Computed values

DFT-r2SCAN predicts that monoclinic FeMo2S4 [No. 15] has an elastic constant C44 of 44.6 GPa, an elastic constant C55 of 64.2 GPa, an elastic constant C66 of 72.5 GPa, an elastic constant C15 of -1.6 GPa, an elastic constant C25 of 16.1 GPa and an elastic constant C35 of 5.7 GPa.